First-principles data

r2SCAN + SOC gives Cs2Pa3NpO12 [R-3m] a hole-band spin splitting of 0.00 meV, an α (VB spin splitting) of 0.00 eV Å, a spin-splitting energy ΔE (CB) of 0.00 meV and a CB spin-splitting coefficient α of 0.00 eV Å.
r2SCAN + SOC predicts that ZrS2 [P6_3mc, #186] has a hole-band spin splitting of 1 meV and a spin-splitting energy ΔE (CB) of 0.00 meV.
r2SCAN + SOC gives TaHTe2 [R3m, #160] a hole-band spin splitting of 12 meV and a spin-splitting energy ΔE (CB) of 110 meV.
r2SCAN + SOC gives YAlTe3 [Ama2] a hole-band spin splitting of 2 meV, an α (VB spin splitting) of 0.10 eV Å, a spin-splitting energy ΔE (CB) of 0.00 meV and a CB spin-splitting coefficient α of 0.24 eV Å.
r2SCAN + SOC predicts that BiZnInF6 [P312, #149] has a hole-band spin splitting of 0.00 meV and a spin-splitting energy ΔE (CB) of 1000 meV.
r2SCAN + SOC gives Na2PtIr2S6 [C2/m] a hole-band spin splitting of 0.00 meV, an α (VB spin splitting) of 0.00 eV Å, a spin-splitting energy ΔE (CB) of 0.00 meV and a CB spin-splitting coefficient α of 0.00 eV Å.
r2SCAN + SOC gives CsPt2Se3 [R-3m, #166] a hole-band spin splitting of 0.00 meV, an α (VB spin splitting) of 0.00 eV Å, a spin-splitting energy ΔE (CB) of 0.00 meV and a CB spin-splitting coefficient α of 0.00 eV Å.
r2SCAN + SOC gives Na2LiBiBr6 [R3, #146] a hole-band spin splitting of 44 meV, a spin-splitting energy ΔE (CB) of 49 meV and a CB spin-splitting coefficient α of 0.25 eV Å.
r2SCAN + SOC gives CaBi2O6 [P4_2/mnm, #136] a hole-band spin splitting of 0.00 meV, an α (VB spin splitting) of 0.00 eV Å, a spin-splitting energy ΔE (CB) of 0.00 meV and a CB spin-splitting coefficient α of 0.00 eV Å.
r2SCAN + SOC gives RbKAuP [P2_1/m, #11] a hole-band spin splitting of 0.00 meV, an α (VB spin splitting) of 0.00 eV Å, a spin-splitting energy ΔE (CB) of 0.00 meV and a CB spin-splitting coefficient α of 0.00 eV Å.
r2SCAN + SOC gives CCl3F [Pbca, #61] a hole-band spin splitting of 0.00 meV, an α (VB spin splitting) of 0.00 eV Å, a spin-splitting energy ΔE (CB) of 0.00 meV and a CB spin-splitting coefficient α of 0.00 eV Å.
r2SCAN + SOC gives PbBiF7 [P2_1, #4] a hole-band spin splitting of 0.00 meV, an α (VB spin splitting) of 0.07 eV Å, a spin-splitting energy ΔE (CB) of 79 meV and a CB spin-splitting coefficient α of 0.42 eV Å.
r2SCAN + SOC gives HgI3 [C2] a hole-band spin splitting of 7 meV, an α (VB spin splitting) of 0.14 eV Å and a spin-splitting energy ΔE (CB) of 140 meV.
r2SCAN + SOC gives Rb3TiF7 [P4/mbm, #127] a hole-band spin splitting of 0.00 meV, an α (VB spin splitting) of 0.00 eV Å, a spin-splitting energy ΔE (CB) of 0.00 meV and a CB spin-splitting coefficient α of 0.00 eV Å.
r2SCAN + SOC gives Cs2LiScSb2 [Ibam] a hole-band spin splitting of 0.00 meV, an α (VB spin splitting) of 0.00 eV Å, a spin-splitting energy ΔE (CB) of 0.00 meV and a CB spin-splitting coefficient α of 0.00 eV Å.
r2SCAN + SOC predicts that BaTa2O6 [Pmma, #51] has a hole-band spin splitting of 0.00 meV, an α (VB spin splitting) of 0.00 eV Å, a spin-splitting energy ΔE (CB) of 0.00 meV and a CB spin-splitting coefficient α of 0.00 eV Å.
r2SCAN + SOC predicts that Sr10Mg5WMo4O30 [P-1, #2] has a hole-band spin splitting of 0.00 meV, an α (VB spin splitting) of 0.00 eV Å, a spin-splitting energy ΔE (CB) of 0.00 meV and a CB spin-splitting coefficient α of 0.00 eV Å.
r2SCAN + SOC gives TlInAt2 [R-3m] a hole-band spin splitting of 0.00 meV, an α (VB spin splitting) of 0.00 eV Å, a spin-splitting energy ΔE (CB) of 0.00 meV and a CB spin-splitting coefficient α of 0.00 eV Å.
r2SCAN + SOC predicts that Li2InRhO4 [P2/m, #10] has a hole-band spin splitting of 0.00 meV, an α (VB spin splitting) of 0.00 eV Å, a spin-splitting energy ΔE (CB) of 0.00 meV and a CB spin-splitting coefficient α of 0.00 eV Å.
r2SCAN + SOC gives RbKSb2S4 [C2, #5] a hole-band spin splitting of 0.00 meV and a spin-splitting energy ΔE (CB) of 19 meV.
r2SCAN + SOC gives TaSbO4 [Pnna, #52] a hole-band spin splitting of 0.00 meV, an α (VB spin splitting) of 0.00 eV Å, a spin-splitting energy ΔE (CB) of 0.00 meV and a CB spin-splitting coefficient α of 0.00 eV Å.
r2SCAN + SOC predicts that AgNbBr6 [R-3, #148] has a hole-band spin splitting of 0.00 meV, an α (VB spin splitting) of 0.00 eV Å, a spin-splitting energy ΔE (CB) of 0.00 meV and a CB spin-splitting coefficient α of 0.00 eV Å.
r2SCAN + SOC gives C6H6ONBr [P2_1, #4] a hole-band spin splitting of 13 meV, an α (VB spin splitting) of 0.09 eV Å and a spin-splitting energy ΔE (CB) of 1 meV.
r2SCAN + SOC gives InGaF4 [C2/c, #15] a hole-band spin splitting of 0.00 meV, an α (VB spin splitting) of 0.00 eV Å, a spin-splitting energy ΔE (CB) of 0.00 meV and a CB spin-splitting coefficient α of 0.00 eV Å.
r2SCAN + SOC predicts that NaLiPo [Pnma] has a hole-band spin splitting of 0.00 meV, an α (VB spin splitting) of 0.00 eV Å, a spin-splitting energy ΔE (CB) of 0.00 meV and a CB spin-splitting coefficient α of 0.00 eV Å.
r2SCAN + SOC gives SrRh2O4 [Pnma] a hole-band spin splitting of 0.00 meV, an α (VB spin splitting) of 0.00 eV Å, a spin-splitting energy ΔE (CB) of 0.00 meV and a CB spin-splitting coefficient α of 0.00 eV Å.
r2SCAN + SOC predicts that SnSi7N10 [Pc, #7] has a hole-band spin splitting of 0.00 meV, a spin-splitting energy ΔE (CB) of 8 meV and a CB spin-splitting coefficient α of 0.22 eV Å.
r2SCAN + SOC gives RbCaVS4 [P21/m] a hole-band spin splitting of 0.00 meV, an α (VB spin splitting) of 0.00 eV Å, a spin-splitting energy ΔE (CB) of 0.00 meV and a CB spin-splitting coefficient α of 0.00 eV Å.
r2SCAN + SOC predicts that C14H18MgO6 [P21/c] has a hole-band spin splitting of 0.00 meV, an α (VB spin splitting) of 0.00 eV Å, a spin-splitting energy ΔE (CB) of 0.00 meV and a CB spin-splitting coefficient α of 0.00 eV Å.
r2SCAN + SOC predicts that ZnIn2Se4 [P3m1, #156] has a hole-band spin splitting of 0.00 meV and a spin-splitting energy ΔE (CB) of 0.00 meV.
r2SCAN + SOC predicts that BiGeF5 [P1, #1] has a hole-band spin splitting of 0.00 meV, a spin-splitting energy ΔE (CB) of 260 meV and a CB spin-splitting coefficient α of 0.94 eV Å.
r2SCAN + SOC predicts that C15H11ClO2 [P-1, #2] has a hole-band spin splitting of 0.00 meV, an α (VB spin splitting) of 0.00 eV Å, a spin-splitting energy ΔE (CB) of 0.00 meV and a CB spin-splitting coefficient α of 0.00 eV Å.